Computed values

1. CuAu14In (Amm2): r²SCAN average partial charge on copper by Bader partitioning 0.34 e, average partial charge on gold by Bader partitioning -0.09 e, average partial charge on indium by Bader partitioning 0.89 e
2. YZr15N16 (Im-3m), treated as non-magnetic: r²SCAN average volume per atom 12 A^3/atom
3. C10H10N4O (P-1): r2SCAN + SOC spin splitting ΔEVB 0.00 meV, spin-splitting parameter α of the valence band 0.00 eV Å, conduction-electron spin splitting 0.00 meV, linear spin-splitting coefficient of the conduction band 0.00 eV Å
4. Mg3Pd12In (P4/mmm): r²SCAN mean imaginary part of the interband dielectric function from 800 to 2500 nm 37
5. Zr5Ga2Si2 (Cmce): r²SCAN PDOS(EF) of zirconium 4d orbitals per eV per atom of Zr 0.87, PDOS(EF) of gallium 4s orbitals per eV per atom of Ga 0.029, PDOS(EF) of gallium 4p orbitals per eV per atom of Ga 0.31, PDOS(EF) of silicon 3p orbitals per eV per atom of Si 0.092
6. Sr2Bi4Ti5O18 (P1): Meep, on r2SCAN with the gap of HSE06 metalens zone efficiency at 532 nm 48 %
7. BaVAsO6 (P312), (11-20) surface, 7.5 Å film: PBEsol E_vac − E_CBM 5.5 eV
8. TaVGe4 (C2/m): r²SCAN ε2^inter(0.5 eV) 27, ε2^inter(0.75 eV) 23, ε2^inter(1 eV) 23, ε2^inter(1.25 eV) 28, ε2^inter(1.5 eV) 31, ε2^inter(2 eV) 24